Calculations on orthorhombic Ti6RhIr (Cmmm) with DFT-r2SCAN yield a plasma energy of 3.42 eV, an rms electron group velocity at EF of 3.57 ×10⁵ m/s, a product of resistivity and mean free path of 16.1 ×10⁻¹⁶ Ω m², a lowest plasma frequency ωp of 3.02 eV, a maximum plasma frequency of 3.74 eV and a ρλ along the most favorable axis of 13.3 ×10⁻¹⁶ Ω m².
Calculations on orthorhombic TiWGe (Pnma) with DFT-r2SCAN yield a plasma energy of 3.26 eV, an rms electron group velocity at EF of 3.86 ×10⁵ m/s, a product of resistivity and mean free path of 19.2 ×10⁻¹⁶ Ω m², a lowest plasma frequency ωp of 2.77 eV, a maximum plasma frequency of 3.63 eV and a ρλ along the most favorable axis of 15.8 ×10⁻¹⁶ Ω m².
With DFT-r2SCAN, we obtain for Pd2CuZn6 (P6/mmm) a plasma energy of 6.95 eV, an rms electron group velocity at EF of 8.76 ×10⁵ m/s, a product of resistivity and mean free path of 10.7 ×10⁻¹⁶ Ω m², a lowest plasma frequency ωp of 5.91 eV, a maximum plasma frequency of 7.42 eV and a ρλ along the most favorable axis of 10.3 ×10⁻¹⁶ Ω m².
Calculations on tetragonal Hf2Pd9Bi (P4/mmm) with DFT-r2SCAN yield a plasma energy of 2.43 eV, an rms electron group velocity at EF of 3.65 ×10⁵ m/s, a product of resistivity and mean free path of 32.8 ×10⁻¹⁶ Ω m², a lowest plasma frequency ωp of 1.74 eV, a maximum plasma frequency of 2.71 eV and a ρλ along the most favorable axis of 26.5 ×10⁻¹⁶ Ω m².
With DFT-r2SCAN, we obtain for Y6ZnAl5 (Cmmm) a plasma energy of 3.32 eV, an rms electron group velocity at EF of 5.26 ×10⁵ m/s, a product of resistivity and mean free path of 25.0 ×10⁻¹⁶ Ω m², a lowest plasma frequency ωp of 3.08 eV, a maximum plasma frequency of 3.48 eV and a ρλ along the most favorable axis of 23.6 ×10⁻¹⁶ Ω m².
Calculations on SrCa2RhIn (P4/mmm) with DFT-r2SCAN yield a plasma energy of 3.36 eV, an rms electron group velocity at EF of 5.31 ×10⁵ m/s, a product of resistivity and mean free path of 24.5 ×10⁻¹⁶ Ω m², a lowest plasma frequency ωp of 2.95 eV, a maximum plasma frequency of 4.07 eV and a ρλ along the most favorable axis of 16.5 ×10⁻¹⁶ Ω m².
With DFT-r2SCAN, we obtain for CaLaPt4Sn2 (P-6m2) a plasma energy of 5.15 eV, an rms electron group velocity at EF of 6.19 ×10⁵ m/s, a product of resistivity and mean free path of 13.0 ×10⁻¹⁶ Ω m², a lowest plasma frequency ωp of 4.21 eV, a maximum plasma frequency of 5.56 eV and a ρλ along the most favorable axis of 11.4 ×10⁻¹⁶ Ω m².
Calculations on orthorhombic SrPtIn (Pnma) with DFT-r2SCAN yield a plasma energy of 3.89 eV, an rms electron group velocity at EF of 5.48 ×10⁵ m/s, a product of resistivity and mean free path of 19.1 ×10⁻¹⁶ Ω m², a lowest plasma frequency ωp of 3.40 eV, a maximum plasma frequency of 4.69 eV and a ρλ along the most favorable axis of 12.8 ×10⁻¹⁶ Ω m².